First-principles data

Q: What does r2SCAN give for VCrAl in P3m1?
A: The average imaginary part of the interband relative permittivity (800–2500 nm) is 35.

Q: What does r2SCAN give for Ni3PtSi2 in P4mm?
A: The average imaginary part of the interband relative permittivity (800–2500 nm) is 33.